Computed values

Task: estimate the r2SCAN+rVV10 result for Rb2LiScI6 (I4/m).
Answer: volume of the unit cell 762.0 Å³ and number of formula units Z 2

Q: What does r²SCAN give for BaGa$_{3}$Ni$_{5}$ (P4/mbm)?
A: The volume of the unit cell is 576.0 Å³ and the number of formula units Z is 4.

Task: estimate the r2SCAN+rVV10 result for AlNbO$_{6}$Pb$_{2}$ (Fm$\bar{3}$m).
Answer: volume of the unit cell 479.2 Å³, number of formula units Z 4 and volume per atom 11.98 Å³

Task: estimate the PBEsol result for CoFe$_{2}$Ir$_{6}$Zr$_{3}$ (C2/m).
Answer: volume of the unit cell 349.5 Å³, number of atoms in the cell 24 and volume per atom 14.56 Å³

Q: What does PBEsol give for B2CS (I-42d)?
A: The volume of the unit cell (16 atoms) is 139.2 Å³ and the volume per atom is 8.703 Å³.

Task: estimate the r²SCAN result for CuBe2GaSe4 (I-4).
Answer: volume of the unit cell 309.1 Å³ and number of atoms in the cell 16

Q: What does r²SCAN give for Hf$_{5}$Zn$_{3}$ (P4/mmm)?
A: The volume of the unit cell is 151.6 Å³ and the number of atoms in the cell is 8.

Q: What does EAM (force field) give for CuFe$_{2}$Ni$_{3}$ (P4/mmm)?
A: The volume of the unit cell (6 atoms) is 68.15 Å³ and the volume per atom is 11.36 Å³.

Task: estimate the LDA result for H$_{2}$NbO$_{6}$Ta (R32).
Answer: volume of the unit cell (hexagonal axes) 523.5 Å³, number of formula units Z 6 and volume per atom 8.725 Å³

Q: What does PBEsol give for CN$_{3}$NbW$_{3}$ (Amm2)?
A: The volume of the unit cell is 164.0 Å³, the number of atoms in the cell is 16 and the volume per atom is 10.25 Å³.

Q: What does HSE06 give for InAl4N5 (I4/m)?
A: The volume of the unit cell is 183.0 Å³ and the number of atoms in the cell is 20.

Task: estimate the PET-MAD-S 1.6 (machine-learned potential) result for Bi$_{3}$Sr (Pm$\bar{3}$m).
Answer: volume of the unit cell 128.6 Å³ and number of atoms in the cell 4

Q: What does PBEsol give for Ga$_{2}$Mg$_{3}$Pd$_{2}$Rh$_{4}$Sb (I4/mmm)?
A: The volume of the unit cell is 714.2 Å³ and the number of atoms in the cell is 48.

Q: What does MACE-MPA-0 (machine-learned potential) give for LiNbO2 (P63/mmc)?
A: The volume of the unit cell is 81.23 Å³, the number of atoms in the cell is 8 and the volume per atom is 10.15 Å³.

Task: estimate the HISS result for CoNi$_{4}$ (Immm) (remark: doubtful: the cell isn't fully relaxed).
Answer: volume of the unit cell 122.4 Å³, number of formula units Z 2 and volume per atom 12.24 Å³

Q: What does PET-OMAD-S (machine-learned potential) give for Sr2MgTe3 (P-3m1)?
A: The volume of the unit cell (6 atoms) is 193.5 Å³.

Q: What does PBEsol give for Ge$_{9}$Si (Imm2)?
A: The volume of the unit cell is 453.0 Å³, the number of formula units Z is 2 and the volume per atom is 22.65 Å³.

Task: estimate the r²SCAN result for B$_{2}$Li$_{2}$Rh$_{3}$ (Pbam).
Answer: volume of the unit cell (Z = 2) 153.9 Å³ and volume per atom 10.99 Å³

Task: estimate the PET-OMat-S (machine-learned potential) result for B$_{2}$FeW$_{2}$ (P4/mbm).
Answer: volume of the unit cell 105.7 Å³ and number of atoms in the cell 10

Q: What does r²SCAN give for lead magnesium tungstate (P2$_{1}$/c)?
A: The volume of the unit cell (20 atoms) is 254.1 Å³.

Task: estimate the r²SCAN result for C$_{2}$MoTa (P4/mmm).
Answer: volume of the unit cell 43.00 Å³ and number of atoms in the cell 4

Task: estimate the HSE06 result for germanium dioxide (Pnma).
Answer: volume of the unit cell 120.9 Å³, number of formula units Z 4 and volume per atom 10.08 Å³

Q: What does PET-OMat-S+D3(BJ) (machine-learned potential) give for AuRbSe$_{2}$Te (C2/c)?
A: The volume of the unit cell is 604.0 Å³ and the number of formula units Z is 4.

Q: What does r2SCAN+rVV10 give for AlB2-type yttrium diboride?
A: The volume of the unit cell is 36.29 Å³ and the number of formula units Z is 1.

Task: estimate the MACE-MPA-0 (machine-learned potential) result for AgCu$_{3}$Rh$_{3}$ (Cmcm).
Answer: volume of the unit cell 388.6 Å³ and number of formula units Z 4

Task: estimate the r²SCAN result for CdSnTe$_{2}$ (P4/mmm).
Answer: volume of the unit cell 120.0 Å³ and number of atoms in the cell 4

Task: estimate the PBEsol result for GeSiP2O (Cc).
Answer: volume of the unit cell 371.8 Å³ and number of atoms in the cell 20

Q: What does PET-MAD-S 1.6 (machine-learned potential) give for Li2KAgF4 (I-4)?
A: The volume of the unit cell is 210.8 Å³ and the number of atoms in the cell is 16.

Task: estimate the LDA result for Cd$_{2}$Hg$_{2}$SeTe$_{3}$ (Pmm2).
Answer: volume of the unit cell 257.5 Å³ and number of formula units Z 1

Task: estimate the r2SCANh result for Mg$_{4}$O$_{8}$SiTi (P2$_{1}$/m).
Answer: volume of the unit cell (28 atoms) 299.6 Å³

Q: What does r2SCAN+U give for cobalt pyroborate (P$\bar{1}$)?
A: The volume of the unit cell is 175.3 Å³, the number of atoms in the cell is 18 and the volume per atom is 9.740 Å³.

Q: What does r²SCAN give for nickel carbonate (R$\bar{3}$c)?
A: The volume of the unit cell (hexagonal axes) is 267.6 Å³ and the number of atoms in the cell is 30.